Simulation summary

Compound, Space group, System, Functional, Remark, Seebeck coefficient at 300 K and a carrier concentration of 1e+18 cm⁻³ [μV K⁻¹], Seebeck coefficient at 300 K and a carrier concentration of 1e+19 cm⁻³ [μV K⁻¹], Seebeck coefficient at 300 K and a carrier concentration of 1e+20 cm⁻³ [μV K⁻¹], Seebeck coefficient at 300 K and a carrier concentration of 1e+21 cm⁻³ [μV K⁻¹]
C6H8Cl2N2O2Zn, "Pc, no. 7", electron transport, HSE06 + spin-orbit coupling, "The electrons are so heavy that they may hop rather than move in bands, which the calculation assumes", -712, -513, -315, -117
Y3BiO3, C2/m, holes, r2SCAN + spin-orbit coupling, "The undoped crystal's own electrons and holes change the coefficient by 10 μV/K or more up to 10¹⁹ per cm³ at 600 K and up to 10¹⁹ at 900 K, and the second set's often at heavier doping and lower temperature too. Those values hang on the gap, and on giving electrons and holes the same relaxation time. r2SCAN usually makes a gap too narrow. HSE06 gives these bands a gap of 0.70 eV", 529, 331, 143, 32
TlSn2Br5, "I4/mcm, no. 140", free holes, HSE06 + spin-orbit coupling, -, 667, 469, 271, 86
SrCaP2, P-62m, holes, HSE06 + spin-orbit coupling, -, 459, 268, 112, 30
Li2Nb4O11, "C2/m, no. 12", free holes, r2SCAN + spin-orbit coupling, "The holes are so heavy that they may hop rather than move in bands, which the calculation assumes", 761, 563, 365, 171
InS, "Pnnm, no. 58", free holes, r2SCAN + spin-orbit coupling, -, 498, 302, 128, 35
Ca2Pd3Ge, "R-3m, no. 166", free holes, r2SCAN + spin-orbit coupling, "The undoped crystal's own electrons and holes change the coefficient by 10 μV/K or more up to 10²¹ per cm³ at 300 K, up to 10²¹ at 600 K and up to 10²¹ at 900 K, and the second set's often at heavier doping and lower temperature too. Those values, of which some even have their sign reversed, hang on the overlap, and on giving electrons and holes the same relaxation time", -8, -8, -8, -5
wurtz-kesterite Li2ZnSnS4, -, free holes, r2SCAN + spin-orbit coupling, -, 567, 372, 199, 84
BaHfV2O8, "P-3m1, no. 164", free holes, r2SCAN + spin-orbit coupling, -, 639, 441, 244, 88
ordered Cd0.25Zn0.75O, "Pmn21, no. 31", free holes, HSE06 + spin-orbit coupling, -, 622, 425, 236, 95
In2ZrBr6, "P4/mnc, no. 128", electron transport, HSE06 + spin-orbit coupling, -, -590, -394, -211, -78
Ta2PtSe7, "C2/m, no. 12", electron transport, r2SCAN + spin-orbit coupling, "The undoped crystal's own electrons and holes change the coefficient by 10 μV/K or more up to 10²⁰ per cm³ at 300 K, up to 10²¹ at 600 K and up to 10²¹ at 900 K, and the second set's often at heavier doping and lower temperature too. Those values hang on the overlap, and on giving electrons and holes the same relaxation time. r2SCAN can close a real gap. HSE06 gives these bands no gap", -8, -8, -5, -32